First-principles data

At the r2SCAN+SOC level, electron carriers in terbium titanate (Tb₂Ti₂O₇) (Fd3̄m, #227) shows a highest power factor over relaxation time (300 K) of 13 ×10¹⁰ W/(m K² s), a highest power factor over relaxation time (600 K) of 30 ×10¹⁰ W/(m K² s) and a highest power factor over relaxation time (900 K) of 35 ×10¹⁰ W/(m K² s).
At the HSE06+SOC level, electron carriers in K₂NaInAs₂ (Ibam, #72) shows a highest power factor over relaxation time (with a coefficient of at least 100 microvolt per K, 600 K) of 4.2 ×10¹⁰ W/(m K² s).
According to r2SCAN+SOC, p-type conduction in disilver telluride (Ag₂Te) (P2₁2₁2₁, #19) (remark: The undoped crystal's own electrons and holes change the coefficient by 10 μV/K or more up to 10²⁰ per cm³ at 300 K, up to 10²⁰ at 600 K and up to 10²⁰ at 900 K, and the second set's often at heavier doping and lower temperature too. Those values, of which some even have their sign reversed, hang on the overlap, and on giving electrons and holes the same relaxation time. r2SCAN can close a real gap. HSE06 gives these bands no gap) has a highest power factor over relaxation time (with a coefficient of at least 100 microvolt per K, 900 K) of 26 ×10¹⁰ W/(m K² s).
At the r2SCAN+SOC level, electron carriers in K₃Nb₃O₆(BO₃)₂ (P31m, #157) shows a highest power factor over relaxation time (300 K) of 5.4 ×10¹⁰ W/(m K² s), a highest power factor over relaxation time (600 K) of 16 ×10¹⁰ W/(m K² s) and a highest power factor over relaxation time (900 K) of 30 ×10¹⁰ W/(m K² s).
At the r2SCAN+SOC level, electron carriers in Sr₃GeS₄ (Pmn2₁, #31) shows a highest power factor over relaxation time (with a coefficient of at least 100 microvolt per K, 600 K) of 21 ×10¹⁰ W/(m K² s).
At the HSE06+SOC level, p-type conduction in Ge₂Sb₂Se₅ (P3̄m1, #164) shows a highest power factor over relaxation time (300 K) of 18 ×10¹⁰ W/(m K² s).
According to HSE06+SOC, electrons in CaMoO4 (C2/m) has a highest power factor over relaxation time (300 K) of 5.5 ×10¹⁰ W/(m K² s), a highest power factor over relaxation time (600 K) of 9.2 ×10¹⁰ W/(m K² s) and a highest power factor over relaxation time (900 K) of 10 ×10¹⁰ W/(m K² s).
According to r2SCAN+SOC, electron carriers in AgPdRhO₄ (Imma, #74) (remark: The undoped crystal's own electrons and holes change the coefficient by 10 μV/K or more up to 10¹⁸ per cm³ at 300 K, up to 10¹⁹ at 600 K and up to 10²⁰ at 900 K, and the second set's often at heavier doping and lower temperature too. Those values hang on the gap, and on giving electrons and holes the same relaxation time. r2SCAN usually makes a gap too narrow. HSE06 gives these bands a gap of 1.21 eV) has a highest power factor over relaxation time (with a coefficient of at least 100 microvolt per K, 300 K) of 13 ×10¹⁰ W/(m K² s).
According to r2SCAN+SOC, electron carriers in Ag₂Ga₂GeO₆ (C2/m, #12) has a highest power factor over relaxation time (300 K) of 2.7 ×10¹⁰ W/(m K² s), a highest power factor over relaxation time (600 K) of 7.5 ×10¹⁰ W/(m K² s) and a highest power factor over relaxation time (900 K) of 14 ×10¹⁰ W/(m K² s).
According to r2SCAN+SOC, electron carriers in SnBrCl (Pnma, #62) has a highest power factor over relaxation time (300 K) of 11 ×10¹⁰ W/(m K² s), a highest power factor over relaxation time (600 K) of 22 ×10¹⁰ W/(m K² s) and a highest power factor over relaxation time (900 K) of 33 ×10¹⁰ W/(m K² s).
At the r2SCAN+SOC level, p-type conduction in BaCaSi (Pnma, #62) (remark: The undoped crystal's own electrons and holes change the coefficient by 10 μV/K or more up to 10¹⁹ per cm³ at 600 K and up to 10²⁰ at 900 K, and the second set's often at heavier doping and lower temperature too. Those values, of which some even have their sign reversed, hang on the gap, and on giving electrons and holes the same relaxation time. r2SCAN usually makes a gap too narrow. HSE06 gives these bands a gap of 0.68 eV) shows a highest power factor over relaxation time (300 K) of 7.6 ×10¹⁰ W/(m K² s) and a highest power factor over relaxation time (600 K) of 18 ×10¹⁰ W/(m K² s).
At the r2SCAN+SOC level, electron carriers in NiRhAs (P4/nmm, #129) (remark: The undoped crystal's own electrons and holes change the coefficient by 10 μV/K or more up to 10²¹ per cm³ at 300 K, up to 10²¹ at 600 K and up to 10²¹ at 900 K, and the second set's often at heavier doping and lower temperature too. Those values hang on the overlap, and on giving electrons and holes the same relaxation time. r2SCAN can close a real gap. HSE06 gives these bands no gap) shows a highest power factor over relaxation time (300 K) of 0.58 ×10¹⁰ W/(m K² s), a highest power factor over relaxation time (600 K) of 2.3 ×10¹⁰ W/(m K² s) and a highest power factor over relaxation time (900 K) of 4.8 ×10¹⁰ W/(m K² s).
At the r2SCAN+SOC level, electrons in CaCO3 (P321) shows a highest power factor over relaxation time (with a coefficient of at least 100 microvolt per K, 300 K) of 7.2 ×10¹⁰ W/(m K² s).
At the r2SCAN+SOC level, electron carriers in AgZn₂GaS₄ (I4̄2m, #121) shows a highest power factor over relaxation time (300 K) of 1.8 ×10¹⁰ W/(m K² s), a highest power factor over relaxation time (600 K) of 4.8 ×10¹⁰ W/(m K² s) and a highest power factor over relaxation time (900 K) of 8.5 ×10¹⁰ W/(m K² s).
At the HSE06+SOC level, p-type conduction in SnGe₃Te₄ (R3m, #160) shows a highest power factor over relaxation time (with a coefficient of at least 100 microvolt per K, 300 K) of 1.1 ×10¹⁰ W/(m K² s).
According to r2SCAN+SOC, p-type conduction in PrBi₂O₄Br (P4/mmm, #123) has a highest power factor over relaxation time (with a coefficient of at least 100 microvolt per K, 300 K) of 12 ×10¹⁰ W/(m K² s).
According to r2SCAN+SOC, p-type conduction in B1 lead monoselenide (remark: The undoped crystal's own electrons and holes change the coefficient by 10 μV/K or more up to 10¹⁸ per cm³ at 300 K, up to 10¹⁹ at 600 K and up to 10²⁰ at 900 K, and the second set's often at heavier doping and lower temperature too. Those values hang on the gap, and on giving electrons and holes the same relaxation time. r2SCAN usually makes a gap too narrow. HSE06 gives these bands a gap of 0.14 eV) has a highest power factor over relaxation time (300 K) of 37 ×10¹⁰ W/(m K² s), a highest power factor over relaxation time (600 K) of 91 ×10¹⁰ W/(m K² s) and a highest power factor over relaxation time (900 K) of 150 ×10¹⁰ W/(m K² s).
At the HSE06+SOC level, p-type conduction in Ba₂TiS₄ (Pnma, #62) shows a highest power factor over relaxation time (300 K) of 13 ×10¹⁰ W/(m K² s), a highest power factor over relaxation time (600 K) of 27 ×10¹⁰ W/(m K² s) and a highest power factor over relaxation time (900 K) of 32 ×10¹⁰ W/(m K² s).
At the HSE06+SOC level, p-type conduction in Ca₄BiSbO (I4mm, #107) shows a highest power factor over relaxation time (with a coefficient of at least 100 microvolt per K, 300 K) of 4.0 ×10¹⁰ W/(m K² s).
According to HSE06+SOC, electrons in CuInTeS (Cc) has a highest power factor over relaxation time (300 K) of 1.3 ×10¹⁰ W/(m K² s), a highest power factor over relaxation time (600 K) of 5.0 ×10¹⁰ W/(m K² s) and a highest power factor over relaxation time (900 K) of 12 ×10¹⁰ W/(m K² s).
According to r2SCAN+SOC, electron carriers in SrY₂S₄ (Cmcm, #63) has a highest power factor over relaxation time (300 K) of 4.2 ×10¹⁰ W/(m K² s), a highest power factor over relaxation time (600 K) of 12 ×10¹⁰ W/(m K² s) and a highest power factor over relaxation time (900 K) of 21 ×10¹⁰ W/(m K² s).
At the r2SCAN+SOC level, p-type conduction in Ca₄P₆N₁₂S (I4̄3m, #217) shows a highest power factor over relaxation time (300 K) of 16 ×10¹⁰ W/(m K² s), a highest power factor over relaxation time (600 K) of 29 ×10¹⁰ W/(m K² s) and a highest power factor over relaxation time (900 K) of 34 ×10¹⁰ W/(m K² s).
At the r2SCAN+SOC level, holes in Cd2TeSe (P3m1) (remark: The undoped crystal's own electrons and holes change the coefficient by 10 μV/K or more up to 10¹⁸ per cm³ at 600 K and up to 10¹⁹ at 900 K, and the second set's often at heavier doping and lower temperature too. Those values, of which some even have their sign reversed, hang on the gap, and on giving electrons and holes the same relaxation time. r2SCAN usually makes a gap too narrow. HSE06 gives these bands a gap of 0.78 eV) shows a highest power factor over relaxation time (300 K) of 3.7 ×10¹⁰ W/(m K² s), a highest power factor over relaxation time (600 K) of 10 ×10¹⁰ W/(m K² s) and a highest power factor over relaxation time (900 K) of 18 ×10¹⁰ W/(m K² s).
At the HSE06+SOC level, electrons in LiHgPO4 (P-421m) shows a highest power factor over relaxation time (300 K) of 2.9 ×10¹⁰ W/(m K² s), a highest power factor over relaxation time (600 K) of 8.0 ×10¹⁰ W/(m K² s) and a highest power factor over relaxation time (900 K) of 14 ×10¹⁰ W/(m K² s).